Computed values

[DFT-r2SCAN] Ni3Sb2 [Ibam], +1% isotropic strain within the (001) plane: first-shell Ni bond distance (max.) = 3.185 Å, relative change in the (001) interplanar spacing = -0.808 %
[DFT-PBEsol] MnCoNi2 [Pmmm], -1.5% isotropic strain within the (001) plane: first-shell Ni bond distance (max.) = 2.550 Å, relative change in the (001) interplanar spacing = 1.004 %
[DFT-PBEsol] CoNi5 [C2/m], +2% isotropic strain within the (001) plane: first-shell Ni bond distance (max.) = 2.505 Å, relative change in the (001) interplanar spacing = -1.147 %